Calculated properties

| Formula | Functional | Remark | Result |
|---|---|---|---|
| amorphous Si72C28 (ρ = 2.301 g/cm³) | r²SCAN+rVV10 | a learned potential made the glass | modulus of elasticity 139.011 GPa; mean bond length ⟨d⟩ 2.140 angstrom; ΔEf 0.284 eV/atom; pressure (p) -7.347 GPa |
| amorphous Si36C64 (ρ = 2.152 g/cm³) | r²SCAN+rVV10 | a learned potential made the glass | modulus of elasticity 160.194 GPa; mean bond length ⟨d⟩ 1.808 angstrom; ΔEf 0.504 eV/atom; pressure (p) -3.782 GPa |
| amorphous Si74N9H17 (at.%, ρ = 2.329 g/cm³) | r²SCAN+rVV10 | a learned potential made the glass | modulus of elasticity 109 GPa; mean bond length ⟨d⟩ 2.240 angstrom; ΔEf 0.0770 eV/atom; pressure (p) 2.8 GPa |
| amorphous C54H46 (at.%, ρ = 1.783 g/cm³) | r²SCAN+rVV10 | a learned potential made the glass | modulus of elasticity 103.773 GPa; mean coordination number ⟨r⟩ 3.424; mean bond length ⟨d⟩ 1.471 angstrom; ΔEf 0.085 eV/atom; pressure (p) 8.168 GPa |